Calculated properties

Sc2Fe12P7 (space group No. 6) | DFT (r2SCAN) | mean Bader charge (Sc) 1.60 e | mean Bader charge (Fe) 0.37 e | mean Bader charge (P) -1.09 e
RbBa2BiO (space group No. 123) | r2SCAN+rVV10 | mean Bader charge (Rb) 0.69 e | mean Bader charge (Ba) 1.32 e | mean Bader charge (Bi) -1.86 e | mean Bader charge (O) -1.48 e
Sr2Pt2Al (space group No. 43) | DFT (r2SCAN) | mean Bader charge (Sr) 1.34 e | mean Bader charge (Pt) -1.99 e | mean Bader charge (Al) 1.31 e
Ca2Ag3InAl4 (space group No. 115) | DFT (r2SCAN) | mean Bader charge (Ca) 1.41 e | mean Bader charge (Ag) -1.79 e | mean Bader charge (In) -0.77 e | mean Bader charge (Al) 0.83 e